- (1 0 0) AlCuGa surface in P4/nmm, 22.4 Å film: DFT-HSE06 work function 4.49 eV
- F12Na6Tl in R-3: DFT-r2SCAN magnetic moment 0.16 μB per atom
- (0001) Ir3Rh surface in P63/mmc, 11.0 Å film: BLYP average DOS within approximately ±0.2 eV of the Fermi level 1.394 states/eV per atom
- PdTa in P4/nmm, -1.6% uniaxial strain along [100]: HISS lowest optical phonon frequency at Γ (imaginary shown as negative) 142.5 cm^-1
- C4NbTi3 in Cmmm: DFT-r2SCAN phonon cutoff frequency 759 cm^-1, mean phonon frequency 430 cm^-1, θD (from mean phonon frequency) 825 K, largest phonon band gap 69 cm^-1, vibrational zero-point energy 80.0 meV atom⁻¹, mass-specific isochoric heat capacity at 298 K 0.489 J g⁻¹ K⁻¹
- CuFe3Sc2 in P63/mmc: PBEsol+DMFT maximum long-time d-shell magnetic moment in the paramagnetic phase 1.236 μ_B, largest instantaneous d-shell magnetic moment 2.120 μ_B, ratio of the quasiparticle effective mass to the band mass 2.731
- Ba3O8Sn2Sr in Amm2: rigid-ion Morse (force field) speed of sound (shear waves, polycrystal) 2.793 km/s, Debye temperature (elastic) 367.7 K
- Sc3MgNi8 in R3m: DFT-r2SCAN unscreened free-carrier plasma energy ħω_p 3.17 eV, energy of the lowest plasmon mode 9.90 eV, −ε1/ε2 at 633 nm 0.59, solar absorptance of an opaque sample 35 %, luminous transmittance of a 10 nm thick film 26 %, width of the energy range where the principal components of Re ε differ in sign 0.00 eV
- Br9CsK2Sb2 in P-3m1: r2SCAN+rVV10 mean atomic volume 35.6 Å3/atom
- AlGaS3 in Cmc21: r2SCAN+D3(BJ) mean atomic volume 19.4 Å3/atom
- Co2IrRhY2 in C2/m: DFT-PBEsol (remark: not the ground state) ΔH_mix relative to Y2Ir3Rh (R-3m) and Y2Co3Rh (R-3m) -30.96 meV atom⁻¹, Poisson's ratio (Voigt–Reuss–Hill average) 0.334, polycrystalline longitudinal elastic wave velocity vl 4.740 km/s, speed of sound (shear waves, polycrystal) 2.368 km/s, Debye temperature (elastic) 314.3 K
- ClF2Li in R-3m: DFT-PBEsol lowest optical phonon frequency at Γ (imaginary shown as negative) 125.0 cm^-1, one-third of the trace of the high-frequency dielectric tensor 2.671, zero-frequency electronic refractive index (directional average) 1.634, birefringence (ne − no) 0.423
- Pb6SSe6Sn in R3m: DFT-HSE06 computed bandgap 0.45 eV
- O8P2SrZr in P-1, Mn_Zr center, in the growth that favours it most: r2SCAN with HSE06 band edges (remark: further charges may be stable) formation energy (charge -1, Fermi level at VBM) 3.86 eV, formation energy (charge -2, Fermi level at VBM) 7.47 eV
- C16H22N2O5 in P1: r2SCAN+rVV10 me* 4.90 m_0
- Au3Ca4Rh in R-3m: DFT-r2SCAN ε2^inter(0.5 eV) 15, ε2^inter(0.75 eV) 13, ε2^inter(1 eV) 21, ε2^inter(1.25 eV) 34, ε2^inter(1.5 eV) 22, ε2^inter(2 eV) 11